First-principles data

Within r2SCAN, Sn2Si2O7 (space group P-1) is found to have a second-order elastic constant C44 of 32.7 GPa, a second-order elastic constant C55 of 55.5 GPa, a second-order elastic constant C66 of 46.9 GPa, a second-order elastic constant C14 of 1.4 GPa, a second-order elastic constant C15 of -2.0 GPa and a second-order elastic constant C16 of -4.9 GPa.